Simulation summary

When Al2NiPt (Fm-3m) is calculated with DFT-PBE, the total spin moment is 0.00 μB/formula unit.
We ran DFT-r2SCAN on BaLiNbO4 (P4/nmm) and found that its total spin moment is 0.00 μB/formula unit.
We ran DFT-r2SCAN on Tb4CuS3 (Cmmm) (remark: 4f moments left out) and found that its total spin moment is 0.00 μB/formula unit.
We ran r²SCAN+rVV10 on Gd2Si2O7 (Pnma) (remark: the magnetic order is undecided) and found that its total spin moment is 0.00 μB/formula unit.
When Al3Fe2Ir (P4/mmm) is calculated with DFT-HSE06 (remark: other calculations of this phase find no net moment), the total spin moment is 4.47 μB/formula unit.
When Cr7Ni2Sb8 (P1) is calculated with DFT-r2SCAN, the total spin moment is 22.99 μB/formula unit.
When BrCa2MnO3 (P4/nmm) is calculated with rVV10 (remark: not the ground state), the total spin moment is 4.00 μB/formula unit.
When NaLiCa4Sb2O2 (Pmm2) is calculated with r²SCAN+rVV10, the total spin moment is 0.00 μB/formula unit.